- h-BN [P63/mmc], interstitial H next to interstitial H: HSE06 hybrid DFT association energy for EF at midgap (> 0 is attractive) 2.35 eV, association energy for EF at the CBM (> 0 is attractive) -0.77 eV, association energy for neutral pair from neutral constituents (> 0 is attractive) 4.03 eV
- quartz (silica) [P3221, #154], Na interstitial defect paired with Hf at the Si position (Na_i–Hf_Si): HSE06 hybrid DFT association energy for EF at the VBM (> 0 is attractive) 0.21 eV, association energy for EF at midgap (> 0 is attractive) 0.21 eV, association energy for neutral pair from neutral constituents (> 0 is attractive) 0.77 eV
- 4H-silicon carbide, vanadium at the Si position paired with Sc at the Si position: r2SCAN meta-GGA association energy for (Sc_Si–V_Si)• from Sc_Si× + V_Si• (> 0 is attractive) 0.39 eV, association energy for (Sc_Si–V_Si)× from Sc_Si′ + V_Si• (> 0 is attractive) 0.80 eV, association energy for (Sc_Si–V_Si)′ from Sc_Si′ + V_Si× (> 0 is attractive) 0.29 eV, association energy for (Sc_Si–V_Si)′′ from Sc_Si′ + V_Si′ (> 0 is attractive) -0.42 eV
- zinc-blende aluminum arsenide [F-43m, #216], missing Al atom paired with Si at the Al position (Va_Al–Si_Al): HSE06 hybrid DFT (remark: Si_Al–v_Al can rearrange into a lower defect; v_Al can rearrange into a lower defect) association energy for (Si_Al–Va_Al)• from Si_Al• + Va_Al× (> 0 is attractive) 0.15 eV, association energy for (Si_Al–Va_Al)× from Si_Al• + Va_Al′ (> 0 is attractive) 0.58 eV, association energy for (Si_Al–Va_Al)′ from Si_Al• + Va_Al′′ (> 0 is attractive) 0.85 eV, association energy for (Si_Al–Va_Al)′′ from Si_Al• + Va_Al′′′ (> 0 is attractive) 1.12 eV
- 2H-WS2 [P63/mmc], Mo on W's site next to O on S's site: HSE06 hybrid DFT association energy for EF at the VBM (> 0 is attractive) -0.05 eV, association energy for EF at midgap (> 0 is attractive) -0.05 eV, association energy for EF at the CBM (> 0 is attractive) -0.05 eV, association energy for neutral pair from neutral constituents (> 0 is attractive) -0.05 eV
- sinoite (disilicon dinitride oxide), missing N atom paired with B at the Si position (Va_N–B_Si): HSE06 hybrid DFT (remark: B_Si–v_N can rearrange into a lower defect; v_N can rearrange into a lower defect) association energy for EF at the CBM (> 0 is attractive) -1.40 eV
- bixbyite indium oxide [Ia-3, #206], Si at the In position paired with Ga at the In position (Si_In–Ga_In): PBE0 association energy for (Ga_In–Si_In)•• from Ga_In• + Si_In• (> 0 is attractive) 0.59 eV, association energy for (Ga_In–Si_In)• from Ga_In× + Si_In• (> 0 is attractive) 0.17 eV
- alpha-alumina, Zn at the Al position paired with F at the O position (Zn_Al–F_O): PBE0 association energy for (F_O–Zn_Al)• from F_O• + Zn_Al× (> 0 is attractive) 0.41 eV, association energy for (F_O–Zn_Al)× from F_O• + Zn_Al′ (> 0 is attractive) 0.85 eV, association energy for (F_O–Zn_Al)′′ from F_O′ + Zn_Al′ (> 0 is attractive) 0.89 eV